CdMoTeO6 [P-421m], Te on Cd's site, in the growth that favours it most by r2SCAN+rVV10 with HSE06 band edges (remark: further charges may be stable) → formation energy with Fermi level at valence band top (charge +4) -7.13 eV, formation energy with Fermi level at valence band top (charge +3) -5.01 eV, formation energy with Fermi level at valence band top (charge +2) -4.06 eV
Na14Cd2O9 [P-3], sodium interstitial, in the growth that favours it most by r2SCAN with HSE06 band edges → formation energy with Fermi level at valence band top (charge +1) -1.95 eV, formation energy with Fermi level at valence band top (charge 0) 0.85 eV
stannite CuZn2InS4, nitrogen atom occupying a sulfur lattice site, in the growth that favours it most by r2SCAN with HSE06 band edges (remark: further charges may be stable) → formation energy with Fermi level at valence band top (charge 0) 2.84 eV, formation energy with Fermi level at valence band top (charge -1) 3.43 eV
27R-silicon carbide, phosphorus atom occupying a carbon lattice site, site 3a at 0 0 0.25, in the growth that favours it most by r2SCAN with HSE06 band edges → formation energy with Fermi level at valence band top (charge +1) 0.07 eV, formation energy with Fermi level at valence band top (charge 0) 2.94 eV
rutile magnesium fluoride, oxygen atom occupying a fluorine lattice site, in the growth that favours it most by r2SCAN with HSE06 band edges → formation energy with Fermi level at valence band top (charge 0) 1.57 eV, formation energy with Fermi level at valence band top (charge -1) 6.73 eV
PbTi2O6 [C2/m], oxygen interstitial, in equilibrium with the phases into which the crystal would decompose by r2SCAN with HSE06 band edges → formation energy with Fermi level at valence band top (charge -2) 6.70 eV
PtO2N2 [R-3m], S on O's site, in equilibrium with the phases into which the crystal would decompose by r2SCAN+rVV10 with HSE06 band edges → formation energy with Fermi level at valence band top (charge 0) 1.80 eV
triclinic CaSi2O5, calcium monovacancy, site 2i at 0.32 0.96 0.32, in the growth that favours it most by r2SCAN with HSE06 band edges → formation energy with Fermi level at valence band top (charge +2) 4.34 eV, formation energy with Fermi level at valence band top (charge 0) 4.85 eV, formation energy with Fermi level at valence band top (charge -1) 5.49 eV, formation energy with Fermi level at valence band top (charge -2) 7.19 eV
magnesium orthotellurate [R3], magnesium monovacancy, site 3a at 0 0 0.49, in the growth that favours it most by r2SCAN with HSE06 band edges → formation energy with Fermi level at valence band top (charge +2) 2.51 eV, formation energy with Fermi level at valence band top (charge -1) 5.57 eV, formation energy with Fermi level at valence band top (charge -2) 8.07 eV
CuBSe2 [Pna2_1], boron on the selenium site, site 4a at 0.11 0.14 0.61, in the growth that favours it most by r2SCAN with HSE06 band edges (remark: further charges may be stable) → formation energy with Fermi level at valence band top (charge +1) 2.83 eV, formation energy with Fermi level at valence band top (charge -1) 3.36 eV, formation energy with Fermi level at valence band top (charge -2) 5.16 eV, formation energy with Fermi level at valence band top (charge -3) 6.94 eV
Sb2SeS2 [R-3m], sulfur monovacancy, in the growth that favours it most by r2SCAN+rVV10 with HSE06 band edges (remark: further charges may be stable) → formation energy with Fermi level at valence band top (charge +2) -1.22 eV, formation energy with Fermi level at valence band top (charge 0) 0.34 eV
beta-tantalum oxynitride, nitrogen on the oxygen site, in the growth that favours it most by r2SCAN with HSE06 band edges (remark: further charges may be stable) → formation energy with Fermi level at valence band top (charge +3) -1.04 eV, formation energy with Fermi level at valence band top (charge +2) 0.17 eV, formation energy with Fermi level at valence band top (charge +1) 1.18 eV, formation energy with Fermi level at valence band top (charge 0) 2.04 eV, formation energy with Fermi level at valence band top (charge -1) 2.98 eV
orthorhombic inverse perovskite Sr3SiO, chlorine atom occupying an oxygen lattice site, in the growth that favours it most by r2SCAN+rVV10 with HSE06 band edges (remark: further charges may be stable) → formation energy with Fermi level at valence band top (charge 0) 1.77 eV
Ba2ZnSi2O7 [C2/c], manganese atom occupying a zinc lattice site, in the growth that favours it most by r2SCAN with HSE06 band edges (remark: further charges may be stable) → formation energy with Fermi level at valence band top (charge +3) -2.80 eV, formation energy with Fermi level at valence band top (charge +2) -3.07 eV, formation energy with Fermi level at valence band top (charge +1) -2.29 eV, formation energy with Fermi level at valence band top (charge -1) 6.27 eV
Sn2(SO4)3 [P-1], hydrogen interstitial defect, in the growth that favours it most by r2SCAN+rVV10 with HSE06 band edges (remark: further charges may be stable) → formation energy with Fermi level at valence band top (charge +1) -1.21 eV, formation energy with Fermi level at valence band top (charge 0) 2.01 eV, formation energy with Fermi level at valence band top (charge -1) 4.12 eV
Sr4Cu2O7 [P2_1/c], copper on the strontium site, site 4e at 0.29 0.22 0.21, in equilibrium with the phases into which the crystal would decompose by r2SCAN with HSE06 band edges → formation energy with Fermi level at valence band top (charge 0) 1.83 eV
La3SbO3 [C2/m], Mg on La's site, site 4i at 0.13 0 0.9, in the growth that favours it most by r2SCAN with HSE06 band edges (remark: further charges may be stable) → formation energy with Fermi level at valence band top (charge -1) 1.54 eV
barium phosphate [R-3m], strontium atom occupying a barium lattice site, site 3a at 0 0 0, in the growth that favours it most by r2SCAN with HSE06 band edges (remark: further charges may be stable) → formation energy with Fermi level at valence band top (charge 0) 0.03 eV, formation energy with Fermi level at valence band top (charge -1) 7.24 eV, formation energy with Fermi level at valence band top (charge -2) 14.83 eV
ordered Ga0.5Al1.5O3 [R-3], nitrogen atom occupying an oxygen lattice site, site 18f at 0.01 0.71 0.37, in the growth that favours it most by r2SCAN with HSE06 band edges (remark: further charges may be stable) → formation energy with Fermi level at valence band top (charge +3) -0.43 eV, formation energy with Fermi level at valence band top (charge +1) 1.78 eV, formation energy with Fermi level at valence band top (charge 0) 3.07 eV, formation energy with Fermi level at valence band top (charge -1) 5.85 eV
MgHgZn2S4 [I-42m], S vacancy, in the growth that favours it most by r2SCAN with HSE06 band edges → formation energy with Fermi level at valence band top (charge +2) -0.23 eV, formation energy with Fermi level at valence band top (charge +1) 1.30 eV, formation energy with Fermi level at valence band top (charge 0) 1.92 eV, formation energy with Fermi level at valence band top (charge -1) 5.26 eV, formation energy with Fermi level at valence band top (charge -2) 7.83 eV
C16H6O8Pb2 [C2/m], H vacancy, site 8j at 0.09 0.38 0.72, in equilibrium with the phases into which the crystal would decompose by r2SCAN+rVV10 with HSE06 band edges → formation energy with Fermi level at valence band top (charge +1) 0.59 eV, formation energy with Fermi level at valence band top (charge 0) 2.14 eV, formation energy with Fermi level at valence band top (charge -1) 4.61 eV
barium copper sulfur fluoride [P4/nmm], manganese atom occupying a copper lattice site, in the growth that favours it most by r2SCAN with HSE06 band edges → formation energy with Fermi level at valence band top (charge 0) 1.76 eV, formation energy with Fermi level at valence band top (charge -1) 4.21 eV, formation energy with Fermi level at valence band top (charge -2) 7.24 eV
Bi5Nb3O15 [Pnc2], oxygen monovacancy, site 4c at 0.48 0.25 0.36, in the growth that favours it most by r2SCAN+rVV10 with HSE06 band edges (remark: further charges may be stable; The perfect crystal gains by a distortion that a defect or a carrier set off in another calculation, so it is probably unstable at 0 K, and these numbers are for the undistorted form) → formation energy with Fermi level at valence band top (charge +2) -3.75 eV
PX-phase lead titanate, bismuth atom occupying a lead lattice site, in the growth that favours it most by r2SCAN with HSE06 band edges (remark: further charges may be stable) → formation energy with Fermi level at valence band top (charge +1) -2.20 eV, formation energy with Fermi level at valence band top (charge 0) 1.14 eV